Calculated properties

With r2SCAN meta-GGA, we obtain for Ag$_{3}$Pt$_{2}$Sc$_{4}$ (P-3m1) a NN Ag–Ag separation of 2.68 Å, a nearest-neighbour bond length d(Sc–Pt) of 2.74 Å and a nearest-neighbour bond length d(Sc–Ag) of 2.88 Å. With r2SCAN meta-GGA, we obtain for Sc14ZrTi (Amm2) a nearest-neighbour bond length d(Sc–Ti) of 3.14 Å, a NN Sc–Sc separation of 3.16 Å and a nearest-neighbour bond length d(Sc–Zr) of 3.16 Å. With r²SCAN+U+rVV10, we obtain for CsZnCrCl6 (P312) a nearest-neighbour bond length d(Cr–Cl) of 2.36 Å, a nearest-neighbour bond length d(Zn–Cl) of 2.45 Å and a nearest-neighbour bond length d(Cs–Cl) of 3.41 Å. Calculations on Al$_{4}$InRhSc (P4/mmm) with r2SCAN meta-GGA yield a nearest-neighbour bond length d(Rh–Al) of 2.52 Å, a nearest-neighbour bond length d(In–Al) of 2.98 Å and a nearest-neighbour bond length d(Sc–Al) of 2.98 Å.